DFT results

When Ba3TaO6 (space group C2/m) is calculated with r²SCAN (remark: has imaginary modes), the most negative phonon frequency is -121 cm-1.

When intermetallic Pd₂AgZn₃ (space group P4/mmm) is calculated with r²SCAN, the average interband contribution to Im(ε) in the 800–2500 nm range is 24.

When the magnesium cadmium sulfide Mg₂Cd₅S₇ (space group R3m) is calculated with PBEsol, the volume per atom is 24.1 Å³/atom.

When the (001) facet of UGeS (space group P4/nmm) (top layer S, then U) is calculated with r²SCAN, the mean in-plane tensile surface stress is 2.1 N/m.

We ran PBEsol on intermetallic CrMn₂Ni (space group P4/mmm) (uniaxial strain ε = +0.75% along [100]) (remark: doubtful) and found that its electronic DOS in a window of about ±0.2 eV centered on the Fermi energy is 0.900 states/eV per atom, its average Fermi velocity is 2.081 10⁵ m/s, its spin polarisation near the Fermi level is -50.44 %, its maximum spin magnetic moment on a single atom is 2.475 Bohr magnetons, its elastic strain energy is 0.153 meV/atom and its uniaxial stress (tension positive) is 0.742 GPa.

We ran r²SCAN+rVV10 on zirconium(0001) [P6₃/mmc]/strontium titanate (100) [Pm3̄m] and found that its closest atomic contact across the interface is 2.20 Å and its interface dipole is 0.48 eV.

We ran LAK on YAlCO (space group R3̄m) and found that its hole conductivity effective mass (directional harmonic mean) is 0.415 mₑ.

When intermetallic Ni₃RhCu₂ (space group C2/c) is calculated with r²SCAN, the Ni–Cu nearest-neighbor distance is 2.47 Å and the Ni–Rh nearest-neighbor distance is 2.50 Å.

We ran r²SCAN+SOC on Ta3Si (space group I-4) and found that its electronic DOS in a window of about ±0.4 eV centered on the Fermi energy is 0.597 states/eV per atom.

We ran HSE06 on interstitial Au in Au(SeO₃)Cl (space group P1̄) (remark: further charges may be stable) and found that its E(1+/2+) - E_VBM is 0.05 eV, its E_CBM - E(1+/2+) is 2.71 eV, its E(0/1+) - E_VBM is 2.13 eV and its E_CBM - E(0/1+) is 0.63 eV.

When the niobium manganese iron germanide NbMnFeGe (space group F4̄3m) is calculated with r²SCAN, the small-sphere absorption in water over the 400–700 nm range is 9.4 μm²/μm³ and the small-sphere absorption in water over the 700–1350 nm range is 4.3 μm²/μm³.

When the potassium tungsten fluoride K₃WF₈ (space group Cmc2₁) is calculated with r²SCAN+U, the electron occupation of the 3p subshell per potassium atom is 6.0, the centroid of the occupied K 3p PDOS (E_VBM = 0) is -11.74 eV, the electron occupation of the 5d subshell per tungsten atom is 2.9, the centroid of the occupied W 5d PDOS (E_VBM = 0) is -5.67 eV, the electron occupation of the 2p subshell per fluorine atom is 5.6 and the centroid of the occupied F 2p PDOS (E_VBM = 0) is -4.43 eV.

When the gold(100) [Fm3̄m]/NaRhO₂(101̄4) [R3̄m] interface is calculated with r²SCAN+rVV10 with HSE06 band edges (remark: this method failed a lab check: a barrier's change between two metals on one substrate), the electron Schottky barrier is 2.03 eV and the hole Schottky barrier is 1.22 eV.

When the sodium plutonium oxide Na₆PuO₆ (space group R3̄) is calculated with r²SCAN+U, the energy above the ground-state hull is 8 meV/atom and the theoretical density is 4.42 g cm⁻³.

We ran r²SCAN on CaYIn4O8 (space group R3m) and found that its modulus of elasticity in shear is 40.8 GPa, its Young's modulus of elasticity is 111 GPa, its Poisson's coefficient ν is 0.36, its theoretical density is 5.81 g cm⁻³, its incompressibility K is 132 GPa and its universal anisotropic index is 0.29.

When the bismuth cobalt manganese oxide Bi₂CoMnO₆ (space group R3) is calculated with r²SCAN+U, the m*_DOS,e is 0.88 mₑ, the hole density-of-states effective mass is 10.90 mₑ, the closest approach in energy of the next band to the lowest conduction band in the vicinity of the CBM is 1.32 eV, the minimum directional electron effective mass is 0.68 mₑ, the largest principal value of the conduction-band effective mass tensor is 0.72 mₑ and the magnitude of the exchange splitting of the conduction band edge is 1.45 eV.

When the scandium iridium boride ScIr₃B₂ (space group P6/mmm) is calculated with r²SCAN, the volume per atom is 12.8 Å³/atom.

When free carriers (electrons) in sodium rhenium oxide Na₅ReO₆ (space group C2/m) is calculated with HSE06 + SOC, the thermopower S with 1e+18 carriers/cm³ at 900 K is -788 uV/K, the thermopower S with 1e+19 carriers/cm³ at 900 K is -589 uV/K, the thermopower S with 1e+20 carriers/cm³ at 900 K is -391 uV/K and the thermopower S with 1e+21 carriers/cm³ at 900 K is -194 uV/K.

We ran r²SCAN with HSE06 band edges on interstitial O in ZnTa2O6 (space group Pbcn) (remark: further charges may be stable) and found that its E(2+/3+) - E_VBM is 0.89 eV, its E_CBM - E(2+/3+) is 3.76 eV, its E(1+/2+) - E_VBM is 1.05 eV, its E_CBM - E(1+/2+) is 3.60 eV, its E(0/1+) - E_VBM is 1.40 eV and its E_CBM - E(0/1+) is 3.25 eV.

We ran r²SCAN+rVV10 on the thallium indium neptunium chloride TlInNpCl₆ (space group P4₂nm) and found that its Np–Cl nearest-neighbor distance is 2.61 Å, its In–Cl nearest-neighbor distance is 3.07 Å and its Tl–Cl nearest-neighbor distance is 3.11 Å.

We ran AM05 on the (112̄0) facet of zirconium palladium oxide ZrPd₂O₆ (space group P3̄1m) (5.1 Å slab) and found that its E_vac − E_VBM is 6.58 eV.

We ran r²SCAN on CdZnO2 (space group R3m) and found that its electron effective mass is 0.12 mₑ.

When the scandium aluminum chromium oxide ScAlCr₂O₆ (space group R3) (600 K) is calculated with r²SCAN+U, the lattice thermal conductivity along the a axis is 9.0 W/m·K, the LTC along the b-axis is 9.0 W/m·K and the c-axis phonon thermal conductivity kph is 9.2 W/m·K.

We ran r²SCAN on ordered Hf₀.₅Ti₀.₅Nb (space group F4̄3m) and found that its Hf 5d partial density of states at the Fermi level per eV per Hf atom is 0.90, its Ti 3d partial density of states at the Fermi level per eV per Ti atom is 1.05 and its Nb 4d partial density of states at the Fermi level per eV per Nb atom is 1.03.